Computed values

Within r²SCAN, Co3Ni (space group Pmm2) is found to have a field gradient Vzz (Ni) of 1.18 ×10²¹ V/m², a field gradient's asymmetry (Ni) of 0.35, a quadrupole coupling size (Ni) of 4.63 MHz and a highest NQR line (Ni) of 2.36 MHz.